BaC4N4Pt in C2/m, monoclinic
functional: r²SCAN+rVV10
cell volume V: 469.4 Å³
number of atoms in the cell: 20

GeSi2Sn in Pmm2, orthorhombic
functional: DFT-LDA
cell volume V: 184.1 Å³
number of formula units Z: 2

marcasite iron disulfide
functional: r2SCAN meta-GGA
cell volume V (6 atoms): 80.88 Å³

Co2Se2Ta in Pnma, orthorhombic
functional: r²SCAN+rVV10
cell volume V (40 atoms): 682.8 Å³

CdMgS2 in R-3m, rhombohedral
functional: DFT (PBE)
cell volume V (hexagonal axes): 232.9 Å³
number of formula units Z: 3
volume per atom: 19.41 Å³

Sr2BiNbO6 in R-3
functional: DFT (PBEsol)
cell volume V (hexagonal axes, 30 atoms): 438.9 Å³
volume per atom: 14.63 Å³

YAgAl in P-6m2
functional: MACE-MPA-0 (machine-learned potential)
cell volume V (Z = 2): 131.8 Å³

Al5Pt3Sc2 in Cmc21, orthorhombic
functional: r2SCAN meta-GGA
cell volume V (Z = 4): 674.8 Å³